Computed values

CsIn(HPO4)2 (P-1) by DFT-r2SCAN → highest polar longitudinal frequency 3271 cm-1
Mg2NiNb2O8 (C2/c) by r2SCAN+U and HSE06 → highest polar longitudinal frequency 868 cm-1
monoclinic K2C6O4Br2·2H2O (No. 14) by r2SCAN and r2SCAN+rVV10 → highest polar longitudinal frequency 3685 cm-1
monoclinic CaVSi2O7 (No. 5) by r2SCAN+U and HSE06 → highest polar longitudinal frequency 1123 cm-1
monoclinic K3VO(CO3)(O2)2 (No. 8) by DFT-r2SCAN → highest polar longitudinal frequency 1628 cm-1
monoclinic ScP3O9 (No. 9) by DFT-r2SCAN → highest polar longitudinal frequency 1336 cm-1
tetragonal Na5Pr4Ge4O16F (No. 82) by DFT-r2SCAN → highest polar longitudinal frequency 835 cm-1
SrCa5O6 (C2/m) by DFT-r2SCAN → highest polar longitudinal frequency 552 cm-1
triclinic AgAlSi3O8 (No. 2) by DFT-r2SCAN → highest polar longitudinal frequency 1220 cm-1
tetragonal Hf3GeO8 (No. 121) by DFT-r2SCAN → highest polar longitudinal frequency 795 cm-1
tetragonal MgRu2O6 (No. 136) by PBEsol+U → highest polar longitudinal frequency 764 cm-1
tetragonal Ca4P2Te (No. 122) by r2SCAN and r2SCAN+rVV10 → highest polar longitudinal frequency 337 cm-1
orthorhombic YPS (No. 62) by DFT-r2SCAN → highest polar longitudinal frequency 393 cm-1
rhombohedral CuInAl4S8 (No. 160) by DFT-r2SCAN → highest polar longitudinal frequency 459 cm-1
orthorhombic Rb3CoO2 (No. 62) by r2SCAN and HSE06 → highest polar longitudinal frequency 762 cm-1
triclinic BaAg2SnSe3S (No. 1) by r2SCAN and r2SCAN+rVV10 → highest polar longitudinal frequency 352 cm-1
rhombohedral Sr6YSc(BO3)6 (No. 148) by DFT-r2SCAN → highest polar longitudinal frequency 1355 cm-1
orthorhombic BaGeSe2 (No. 26) by r2SCAN and r2SCAN+rVV10 → highest polar longitudinal frequency 271 cm-1
orthorhombic Lu5Y3O12 (No. 24) by DFT-r2SCAN → highest polar longitudinal frequency 621 cm-1
ZrSnTe4 (Cmc21) by r2SCAN and r2SCAN+rVV10 → highest polar longitudinal frequency 225 cm-1
triclinic Y3AuO6 (No. 2) by DFT-r2SCAN → highest polar longitudinal frequency 686 cm-1
orthorhombic LaFeO3 (Pnma) by r2SCAN+U and HSE06 → highest polar longitudinal frequency 650 cm-1
Ca2GaAlO5 (Ima2) by DFT-r2SCAN → highest polar longitudinal frequency 763 cm-1
hexagonal CaAl9ZrO15(BO3) (No. 176) by DFT-r2SCAN → highest polar longitudinal frequency 1355 cm-1